CoNi7 (#225); DFT-PBEsol; magnetic moment per formula unit 6.15 μB
Tb8P2Se7 (#162); DFT (r2SCAN) (remark: 4f moments left out); magnetic moment per formula unit 0.00 μB
AcMgGa2 (#62); DFT (r2SCAN); magnetic moment per formula unit 0.00 μB
Cd5SeS4 (R3m); hybrid DFT (HSE06); magnetic moment per formula unit 0.00 μB
ZrAsF (#3); r²SCAN+rVV10; magnetic moment per formula unit 0.00 μB
LaCd3P3 (P63/mmc); DFT (r2SCAN); magnetic moment per formula unit 0.00 μB
MnFeNi4Ga2 (#123); DFT (r2SCAN); magnetic moment per formula unit 8.85 μB
Y6CN2 (#12); r²SCAN+rVV10; magnetic moment per formula unit 0.00 μB
In3Se4 (#12); optB88-vdW; magnetic moment per formula unit 0.00 μB
Ti3Se4 (#176); DFT (r2SCAN); magnetic moment per formula unit 0.05 μB
Cs2Mn7As4Te2 (#35); r²SCAN+rVV10 (remark: the magnetic order is undecided); magnetic moment per formula unit 5.00 μB
BaAgTeF (#129); r²SCAN+rVV10; magnetic moment per formula unit 0.00 μB
TaMoN (#129); DFT (LDA); magnetic moment per formula unit 0.00 μB
manganese(II) bromide (#12); DFT (LDA); magnetic moment per formula unit 0.00 μB
C20H32CoN6O12 (P-1); r²SCAN+rVV10; magnetic moment per formula unit 3.00 μB
TaMnIrRh (#119); TM; magnetic moment per formula unit 0.00 μB
Fe2Co (Fd-3m); DFT (r2SCAN) (remark: another spin order may be lower); magnetic moment per formula unit 7.27 μB
Mn2CoPd3Ni9 (#8); DFT-PBEsol (remark: another spin order may be lower); magnetic moment per formula unit 13.88 μB
V3MnO (#123); DFT (r2SCAN); magnetic moment per formula unit 2.19 μB
Li2Ti4O9 (C2/m); hybrid DFT (HSE06); magnetic moment per formula unit 0.00 μB
Y3HfN4 (#166); DFT (r2SCAN); magnetic moment per formula unit 0.00 μB
MnRhCoAl (#216); DFT (LDA) (remark: other calculations of this phase find no net moment); magnetic moment per formula unit 4.01 μB
CuSe (P63/mmc); HSE06+D3; magnetic moment per formula unit 0.00 μB
V9Mn8Fe2 (#146); DFT (r2SCAN); magnetic moment per formula unit 5.61 μB
Y7ScMo8F48 (#148); r²SCAN+U (remark: the magnetic order is undecided); magnetic moment per formula unit 0.00 μB
Nd5Ir3 (P4/ncc); DFT (r2SCAN) (remark: 4f moments left out); magnetic moment per formula unit 0.00 μB
Mn2FeTe3 (#155); DFT-PBEsol (remark: another spin order may be lower); magnetic moment per formula unit 9.81 μB
W2Co5Mo (Cmmm); DFT-PBE (remark: another spin order may be lower); magnetic moment per formula unit 1.63 μB
ZnAlAsS (R3m); hybrid DFT (HSE06); magnetic moment per formula unit 0.00 μB
RbNi2P2 (#12); DFT (r2SCAN); magnetic moment per formula unit 0.00 μB
Li2ThN2 (#164); DFT (r2SCAN); magnetic moment per formula unit 0.00 μB
Co7Zn5C3 (#51); DFT-PBE; magnetic moment per formula unit 0.18 μB